We ran GGA-PBEsol on L12 Pt3Cu (space group Pm-3m) and found that its unit cell volume (4 atoms) is 56.68 Å³.
When SiI4 (space group Pa-3) is calculated with revPBE+D3, the volume of the unit cell (Z = 8) is 1585 Å³ and the volume per atom is 39.63 Å³.
We ran r²SCAN on rhombohedral ZrGa3O6 (space group R-3) and found that its conventional cell volume (hexagonal axes) is 734.4 Å³, its number of atoms in the cell is 60 and its volume per atom is 12.24 Å³.
We ran r²SCAN+rVV10 on LaNi2Si2 (space group I4/mmm) and found that its unit cell volume is 161.3 Å³ and its number of formula units Z is 2.